Calculated properties

CdCl2-type cobalt chloride, freestanding sheet, 1-layer slab; DFT-HSE06; surface ionization potential (IP): 8.15 eV
monoclinic InPt<sub>2</sub>SbSe<sub>2</sub>(001) slab [P2<sub>1</sub>]; DFT-r2SCAN; surface ionization potential (IP): 5.44 eV
ZnIn2Te4 [I-4], (001) surface, ending in half a plane of In over 2 Te, from the bulk band edges; r²SCAN+rVV10; surface ionization potential (IP): 5.08 eV
monoclinic BaSr<sub>5</sub>O<sub>6</sub> (barium strontium oxide) [C2/m], (131) facet, terminated by BaSr<sub>5</sub>O<sub>6</sub> over BaSr<sub>5</sub>O<sub>6</sub>, from the bulk band edges; DFT-HSE06; surface ionization potential (IP): 4.42 eV
ordered Hf<sub>0.5</sub>Zr<sub>0.5</sub>O<sub>2</sub>(100) slab [I4<sub>1</sub>md], terminated by O over HfZrO<sub>2</sub>, from the bulk band edges; DFT-r2SCAN; surface ionization potential (IP): 7.67 eV
tetragonal As<sub>4</sub>BeGe<sub>2</sub>Hg(100) slab [I-4]; DFT-r2SCAN; surface ionization potential (IP): 5.05 eV
ordered W<sub>0.75</sub>Mo<sub>0.25</sub>S<sub>1.75</sub>Se<sub>0.25</sub>, freestanding sheet; SCAN (remark: doubtful); ionization potential (IP): 5.83 eV
rhombohedral PbPtF<sub>6</sub> (lead platinum fluoride) [R-3m], (11-20) facet, terminated by 2 F over PbPtF<sub>2</sub>, from the bulk band edges; DFT-r2SCAN; surface ionization potential (IP): 8.47 eV
Hg3SSe2 [Cmc21], (100) surface, 6.4 Å film; DFT-r2SCAN; surface ionization potential (IP): 5.86 eV
HfPtS4 [C2/m], sheet, 1 layer; r²SCAN+D3(BJ); surface ionization potential (IP): 6.44 eV
tetragonal ordered Cd<sub>0.75</sub>Zn<sub>0.25</sub>Se(102) slab [I-42m]; r²SCAN+rVV10; surface ionization potential (IP): 5.95 eV
rhombohedral C<sub>4</sub>CaMg<sub>3</sub>O<sub>12</sub>(11-23) slab [R32], terminated by O (out of 3 O) over half a plane of Mg, C, 2 O, half a plane of O, O, half a plane of C, Mg, 3 O, half a plane of O and C, from the bulk band edges; DFT-r2SCAN; surface ionization potential (IP): 7.03 eV